Crystal  Symmetry  Functional  Result
orthorhombic Ni6NbSc  Pmm2  r²SCAN  shear modulus 75.5 GPa; Young's modulus 200 GPa; Poisson ratio 0.32; density 8.29 g/cm³; hydrostatic bulk modulus 189 GPa; universal anisotropy index 0.10
tetragonal Ag2Lu  I4/mmm  r²SCAN  formation energy -0.31 eV per atom